{"compound": "Pd2PtAu2", "space_group": "R-3m", "method": "DFT (r2SCAN)", "resistivity times mean free path along worst axis [×10⁻¹⁶ Ω m²]": 17.2}
{"compound": "chalcopyrite AgGaS2", "space_group": "I-42d, no. 122", "system": "point defect Ga_S", "method": "hybrid DFT (HSE06)", "remark": "further charges may be stable", "transition level above valence band (+3/+1) [eV]": 0.32, "transition level below conduction band (+3/+1) [eV]": 1.96, "transition level above valence band (+1/0) [eV]": 1.33, "transition level below conduction band (+1/0) [eV]": 0.94, "transition level above valence band (0/-1) [eV]": 1.78, "transition level below conduction band (0/-1) [eV]": 0.50}
{"compound": "PdP2S6", "space_group": "C2", "method": "r²SCAN and r²SCAN+rVV10", "remark": "signs depend on the cell's orientation", "electrons' part of the Pockels coefficient (r61) [pm/V]": -4.48, "electrons' part of the Pockels coefficient (r12) [pm/V]": -4.56, "electrons' part of the Pockels coefficient (r22) [pm/V]": 3.91, "electrons' part of the Pockels coefficient (r32) [pm/V]": -1.95, "electrons' part of the Pockels coefficient (r43) [pm/V]": -0.89, "electrons' part of the Pockels coefficient (r52) [pm/V]": -0.21}
{"compound": "FeTiN2", "space_group": "P4/mmm, no. 123", "method": "DFT (r2SCAN)", "density [g/cm³]": 5.82, "energy above competing phases [meV/atom]": 78, "cohesive energy [eV/atom]": 5.71, "states at Fermi level [per eV per atom]": 0.33}
{"compound": "ZrZn/cadmium selenide (10-10)", "method": "DFT (r2SCAN)", "interface energy [J/m²]": -0.31}
{"compound": "MgPd6Zn5", "space_group": "Cmmm, no. 65", "method": "DFT (r2SCAN)", "interband ε2 (0.5 eV)": 23, "interband ε2 (0.75 eV)": 17, "interband ε2 (1 eV)": 15, "interband ε2 (1.25 eV)": 13, "interband ε2 (1.5 eV)": 11, "interband ε2 (2 eV)": 9.8}
{"compound": "Ru3B2", "space_group": "Imma, no. 74", "method": "DFT (r2SCAN)", "density of states within about 0.2 eV of the Fermi level [states/eV per atom]": 0.726}
{"compound": "Sr2GeSiAs4", "space_group": "C2/c", "method": "DFT (r2SCAN)", "volume [Å³/atom]": 26.2}
{"compound": "Ni8Ge", "space_group": "I4/mmm", "method": "DFT (r2SCAN)", "shear modulus [GPa]": 91, "Young's modulus [GPa]": 238}
{"compound": "C10H16", "space_group": "P-42_1c, no. 114", "method": "r²SCAN+rVV10", "formation energy [eV/atom]": -0.15}
{"compound": "SmCu4Ag", "space_group": "F-43m, no. 216", "method": "DFT (r2SCAN)", "permittivity at 633 nm (ε1)": -4.2, "permittivity at 633 nm (ε2)": 21}
{"compound": "beta-berlinite (AlPO4)", "system": "-1% biaxial strain in the (0001) plane", "method": "DFT (PBEsol)", "electron effective mass [m_e]": 0.54}
{"compound": "CuAlS2", "space_group": "P-4m2", "system": "S vacancy", "method": "DD-RSH-CAM", "transition level above valence band (+2/0) [eV]": 0.82, "transition level below conduction band (+2/0) [eV]": 2.68, "transition level above valence band (0/-1) [eV]": 2.32, "transition level below conduction band (0/-1) [eV]": 1.19}
{"compound": "CsLi2CeCl6", "space_group": "R-3", "method": "r²SCAN+U", "electrons per atom (filled shells, Cs 5p)": 6.0, "band centre from the valence band top (filled shells, Cs 5p) [eV]": -8.05, "electrons per atom (filled shells, Ce 5d)": 1.6, "electrons per atom (filled shells, Ce 4f)": 1.2, "band centre from the valence band top (filled shells, Ce 4f) [eV]": -0.24, "electrons per atom (filled shells, Cl 3p)": 5.6}
{"compound": "hexagonal Li3Sb", "space_group": "P6_3/mmc, no. 194", "system": "under +2.4% of biaxial strain in the (0001) plane", "method": "DFT (PBEsol)", "lattice constant a [Å]": 4.754, "lattice constant c [Å]": 8.251, "observed": "unstrained Li3Sb (DO18, P63/mmc): a = 4.71, c = 8.33 Å"}
{"compound": "Y3Ga5SnO14", "space_group": "P321, no. 150", "method": "DFT (r2SCAN)", "energy above hull [meV/atom]": 64, "cohesive energy [eV/atom]": 5.66, "density [g/cm³]": 5.63, "formation energy with spin-orbit coupling [eV/atom]": -2.631}